MACE-MPA-0 (machine-learned potential) predicts that Hf1 O4 W1 in Pmmm, no. 47 has a volume of the conventional unit cell of 151.9 Å³ and a number of atoms in the cell of 12.

r2SCAN+U gives Co1 Fe1 K2 O4 in P2221, no. 17 a volume of the conventional unit cell of 244.3 Å³ and a number of formula units Z of 2.

GGA-PBEsol predicts that Al1 In1 O2 Sr6 in Fm-3m, no. 225 has a volume of the conventional unit cell (40 atoms) of 1083 Å³.

r²SCAN gives B2 K3 Nb3 O12 in P31m, no. 157 a volume of the conventional unit cell (20 atoms) of 265.2 Å³.

r2SCAN+rVV10 gives Cu2 Li2 Pa1 Te4 in C2/m, no. 12 a volume of the conventional unit cell of 456.3 Å³ and a number of atoms in the cell of 18.

SevenNet-l3i5 (machine-learned potential) gives Co1 Ir4 in I4/m, no. 87 a volume of the conventional unit cell (10 atoms) of 139.2 Å³.

WC gives In1 Na1 S1 Te1 in Cc, no. 9 a volume of the conventional unit cell (16 atoms) of 501.2 Å³ and a volume per atom of 31.33 Å³.

HSE predicts that Mo1 O4 Ta1 in I41md, no. 109 has a volume of the conventional unit cell of 283.7 Å³ and a number of atoms in the cell of 24.

rev-vdW-DF2 gives MnZnBr4 in P2/m a volume of the conventional unit cell of 154.9 Å³ and a number of formula units Z of 1.

HSE predicts that Cs4RbAuO2Se in P4/mmm has a volume of the conventional unit cell (9 atoms) of 331.9 Å³.

r²SCAN gives Al1 B1 Li2 in F-43m, no. 216 a volume of the conventional unit cell of 170.4 Å³ and a number of formula units Z of 4.

LDA predicts that Au2 Rh1 Sc1 in P4/mmm, no. 123 has a volume of the conventional unit cell of 63.19 Å³ and a number of atoms in the cell of 4.

r²SCAN gives Cu3 O9 Re2 in P-1, no. 2 a volume of the conventional unit cell of 402.6 Å³ and a number of formula units Z of 2.

r²SCAN predicts that Li2AgB2 in P-6m2 has a volume of the conventional unit cell (Z = 2) of 118.4 Å³ and a volume per atom of 11.84 Å³.

optPBE-vdW gives C1 Hg1 N1 P1 in P21/m, no. 11 a volume of the conventional unit cell (Z = 2) of 175.3 Å³.

r²SCAN predicts that lead antimonate in Imma, no. 74 has a volume of the conventional unit cell (Z = 4) of 615.3 Å³ and a volume per atom of 13.99 Å³.

MEAM (force field) predicts that Ni1 V1 in Pmma, no. 51 has a volume of the conventional unit cell (12 atoms) of 148.5 Å³.

PET-OMat-S (machine-learned potential) predicts that Cu1 Ge1 Ni1 Sr1 in P63mc, no. 186 has a volume of the conventional unit cell (Z = 2) of 160.9 Å³.

r2SCAN+rVV10 gives pirquitasite (silver zinc tin sulfide) in I-4, no. 82 a volume of the conventional unit cell of 361.9 Å³ and a number of atoms in the cell of 16.

PET-OMAD-S (machine-learned potential) predicts that Mg1 Na2 Te4 Ti1 in P2/m, no. 10 has a volume of the conventional unit cell (Z = 1) of 216.4 Å³.

HISS predicts that La1 Se4 Y1 in C2/m, no. 12 has a volume of the conventional unit cell (Z = 4) of 680.2 Å³.

LDA predicts that Al1 Ba1 Sn1 Zn2 in I4mm, no. 107 has a volume of the conventional unit cell of 223.2 Å³, a number of formula units Z of 2 and a volume per atom of 22.32 Å³.

GGA-PBEsol gives CuPt-ordered In2AsSb in R3m a volume of the conventional unit cell (hexagonal axes) of 377.0 Å³, a number of atoms in the cell of 12 and a volume per atom of 31.42 Å³.

GGA-PBE gives O5 Ta1 V1 in C2/m, no. 12 a volume of the conventional unit cell of 369.0 Å³ and a number of atoms in the cell of 28.